## Cl12NaPu5 in C2/m, No. 12
r2SCAN+rVV10 results
plutonium 6d occupation number per atom: 1.0
centre of gravity of the occupied Pu 6d states with respect to the Fermi energy: -6.32 eV
plutonium 5f occupation number per atom: 5.8
centre of gravity of the occupied Pu 5f states with respect to the Fermi energy: -0.64 eV
chlorine 3p occupation number per atom: 5.4
centre of gravity of the occupied Cl 3p states with respect to the Fermi energy: -5.86 eV

## Mo5SnTa6 in Immm, No. 71
r²SCAN results
tantalum 5d occupation number per atom: 3.9
centre of gravity of the occupied Ta 5d states with respect to the Fermi energy: -2.25 eV
molybdenum 4d occupation number per atom: 5.3
centre of gravity of the occupied Mo 4d states with respect to the Fermi energy: -2.11 eV
tin 5s occupation number per atom: 1.2
centre of gravity of the occupied Sn 5s states with respect to the Fermi energy: -8.84 eV

## C31H34Co3O6P3 in P1, No. 1
r2SCAN+rVV10 results
cobalt 3d occupation number per atom: 7.8
occupied Co 3d band center relative to the valence band maximum: -1.80 eV
hydrogen 1s occupation number per atom: 0.6
occupied H 1s band center relative to the valence band maximum: -6.05 eV
carbon 2p occupation number per atom: 2.9
occupied C 2p band center relative to the valence band maximum: -5.36 eV

## Bi5CsTi3 in P6/mmm, No. 191
r2SCAN+rVV10 results
bismuth 6p occupation number per atom: 3.5
centre of gravity of the occupied Bi 6p states with respect to the Fermi energy: -2.54 eV

## BiGa4 in Imma, No. 74
r²SCAN results
bismuth 6p occupation number per atom: 2.8
centre of gravity of the occupied Bi 6p states with respect to the Fermi energy: -2.82 eV

## Rh3Si4Y2Zn in P-4m2, No. 115
r²SCAN results
silicon 3p occupation number per atom: 2.9
centre of gravity of the occupied Si 3p states with respect to the Fermi energy: -3.58 eV

## CrV7 in I4/mmm, No. 139
r²SCAN results
vanadium 3d occupation number per atom: 4.0
centre of gravity of the occupied V 3d states with respect to the Fermi energy: -1.41 eV
chromium 3d occupation number per atom: 5.3
centre of gravity of the occupied Cr 3d states with respect to the Fermi energy: -1.48 eV

## Br8CeLi2Sn in P-1, No. 2
r2SCAN+rVV10 results
bromine 4p occupation number per atom: 5.4
occupied Br 4p band center relative to the valence band maximum: -2.18 eV

## Ca2PdPt3Sn4 in P-4m2
r²SCAN results
tin 5p occupation number per atom: 2.9
centre of gravity of the occupied Sn 5p states with respect to the Fermi energy: -3.37 eV

## ordered Sr0.5Ca0.5TiGeO5 in P2_1, No. 4
r²SCAN results
oxygen 2p occupation number per atom: 5.0
occupied O 2p band center relative to the valence band maximum: -2.14 eV

## F18Sb3Tl in P-3, No. 147
r2SCAN+rVV10 results
thallium 6s occupation number per atom: 0.6
occupied Tl 6s band center relative to the valence band maximum: -5.33 eV
thallium 6p occupation number per atom: 0.5
occupied Tl 6p band center relative to the valence band maximum: -3.32 eV
antimony 5s occupation number per atom: 0.6
occupied Sb 5s band center relative to the valence band maximum: -6.77 eV

## O4PaRb2 in I4/mmm, No. 139
r²SCAN results
rubidium 4p occupation number per atom: 5.9
centre of gravity of the occupied Rb 4p states with respect to the Fermi energy: -9.55 eV
protactinium 6d occupation number per atom: 1.7
centre of gravity of the occupied Pa 6d states with respect to the Fermi energy: -2.79 eV
protactinium 5f occupation number per atom: 1.6
centre of gravity of the occupied Pa 5f states with respect to the Fermi energy: -1.66 eV

## ZnSeO3·H2O in P2_1/c, No. 14
r2SCAN+rVV10 results
oxygen 2p occupation number per atom: 5.0
occupied O 2p band center relative to the valence band maximum: -3.18 eV

## La3TiAs5 in P63/mcm
r²SCAN results
lanthanum 5d occupation number per atom: 2.0
lanthanum 4f occupation number per atom: 0.2
centre of gravity of the occupied La 4f states with respect to the Fermi energy: -1.58 eV
titanium 3d occupation number per atom: 2.8
centre of gravity of the occupied Ti 3d states with respect to the Fermi energy: -2.30 eV
arsenic 4s occupation number per atom: 1.6

## IrPt3V12 in Pmmm, No. 47
r²SCAN results
vanadium 3d occupation number per atom: 4.0
centre of gravity of the occupied V 3d states with respect to the Fermi energy: -1.93 eV
iridium 5d occupation number per atom: 7.8
centre of gravity of the occupied Ir 5d states with respect to the Fermi energy: -4.08 eV
platinum 5d occupation number per atom: 8.7
centre of gravity of the occupied Pt 5d states with respect to the Fermi energy: -4.93 eV

## InP3Sr3 in Cmce, No. 64
r2SCAN+rVV10 results
indium 5s occupation number per atom: 1.0
occupied In 5s band center relative to the valence band maximum: -6.37 eV
indium 5p occupation number per atom: 2.0
phosphorus 3p occupation number per atom: 4.6
occupied P 3p band center relative to the valence band maximum: -1.37 eV